We ran r2SCAN meta-GGA on a neutral N vacancy in Ta2N3 (P-4m2) and found that its change of the net moment by a vacancy is 0.00 μB. We ran r2SCAN meta-GGA on a neutral O vacancy in beta-calcium metaphosphate and found that its change of the net moment by a vacancy is 0.00 μB. We ran r²SCAN+U on a neutral O vacancy in K2Fe4O7 (P-31m) and found that its change of the net moment by a vacancy is 0.00 μB. When a neutral Cu vacancy in Ir4Cu2B3 (Amm2) is calculated with r2SCAN meta-GGA, the change of the net moment by a vacancy is 0.00 μB.